Calculated properties

Calculations on PtCuPTe2 in Cmc21 (+2% biaxial strain in the (100) plane, other dimensions held) with PBEsol yield a density of states within about 0.2 eV of the Fermi energy of 0.270 states/eV per atom, a strain energy of 11.44 meV/atom and an average in-plane normal stress (+ tensile, − compressive) of 4.171 GPa.

Calculations on lithium titanium selenide (Li₂TiSe₃) in Imm2 with r²SCAN yield a min. optical phonon freq. at Γ (imag. as negative) of 60.43 cm^-1, a one-third of the trace of the high-frequency dielectric tensor of 5.087 and a directionally averaged long-wavelength refractive index of 2.256.

Calculations on a neutral Sc-site vacancy in K₂ScSbSe₄ in R-3m (μ_Sc at the Sc-rich limit) with r²SCAN+rVV10 yield an E_form of 8.03 eV.

Calculations on the (11-24) surface of yttrium aluminum boride (YAlB₄) in P6/mmm with r²SCAN yield a workfunction of 3.45 eV.

Calculations on lanthanum scandium oxide (LaSc₃O₆) in P2₁/c with r²SCAN yield an energy relative to competing phases of 41 meV/atom.

Calculations on the Co-Al compound CoAl₁₂ in Im-3 with r²SCAN yield an orbital-resolved DOS at EF for Co 3d (eV⁻¹ per Co atom) of 0.94 and an orbital-resolved DOS at EF for Al 3p (eV⁻¹ per Al atom) of 0.22.

Calculations on a substitutional Tm impurity at the Li site in lithium tantalum niobium oxide (Li₂TaNbO₆) in R3 (Wyck. 3a, frac. coords. 0 0 0) with HSE06 (remark: further charges may be stable) yield a 300 K emission peak width (FWHM) for capture of a VBM hole by the +1 charge state of 0.71 eV.

With r²SCAN, we obtain for the (211) surface of GdAl2 in Fd-3m a γ_surf of 1.37 J/m².